First-principles data

Q: What does MACE-MPA-0 (machine-learned potential) give for TiSi3VC5 (P3m1)?
A: The elastic tensor component C44 is 55.23 GPa, the Poisson's ratio (Voigt–Reuss–Hill average) is 0.303, the aggregate compressional wave velocity VP is 8.833 km/s, the transverse acoustic velocity vT in polycrystalline form is 4.692 km/s and the ΘD (elastic) is 697.0 K.